| Formula | Symmetry | Method | Result |
|---|---|---|---|
| monoclinic disilver carbonate | - | HSEsol | unit cell volume (Z = 2) 149.4 Å³; volume per atom 12.45 Å³ |
| Cd₂Zn₆SeS₅Te₂ | Cm, monoclinic | r2SCAN meta-GGA | conventional cell volume 751.7 Å³; number of formula units Z 2; volume per atom 23.49 Å³ |
| OH2I2Cl | C2 | r2SCAN+D4 | conventional cell volume (24 atoms) 564.5 Å³; volume per atom 23.52 Å³ |
| Y₃Sc₄Pb₃C₂ | I4/mmm, tetragonal | r2SCAN meta-GGA | cell volume V 534.0 Å³; number of formula units Z 2 |
| Hf₅Zn | P4/mmm, tetragonal | r2SCAN+D3(BJ) | volume of the unit cell 124.1 Å³; number of formula units Z 1; volume per atom 20.68 Å³ |
| TaPtSe₄ | P2/m, monoclinic | r2SCAN+D3(BJ) | unit-cell volume 136.2 Å³; number of formula units Z 1; volume per atom 22.69 Å³ |
| Sr3Zr2O7 | I4/mmm | SevenNet-l3i5 (machine-learned potential) | unit cell volume (Z = 2) 371.2 Å³ |
| Hf₅Ga₃Si | P6₃/mcm, hexagonal | r2SCAN meta-GGA | unit cell volume (Z = 2) 334.3 Å³ |